Computed values

With r2SCAN+rVV10, we obtain for Tl4CeBi3Se8 [R-3m, #166] a total magnetic moment per atom of 0.00 Bohr magnetons per atom.

With r2SCAN meta-GGA, we obtain for Cs2WO4 [C2/m] a mh at 7° to the (100) plane normal of 10 m_0, a hole effective mass at 7 degrees from the crystallographic c direction of 19 m_0 and a mh* (∥ b) of 30 m_0.

With r2SCAN meta-GGA, we obtain for K3Gd(BO3)2 [Pnnm, #58] a valence band effective density of states Nv at 300 K of 1.3e+20 cm⁻³, a ΔE to next VB (same spin) of 0.00 eV and a depth of the opposite-spin valence-band top below the VBM of 0.00 eV.

Calculations on LuV2 [P6/mmm, #191] with DFT (PBEsol) yield a mean atomic volume of 17.1 A^3/atom.